Calculated properties

compound & space group & method & cell volume (12 atoms) [Å³] \\
\hline
hexagonal Mg$_3$Sr$_2$Li & P6$_3$/mmc & r²SCAN & 378.6 \\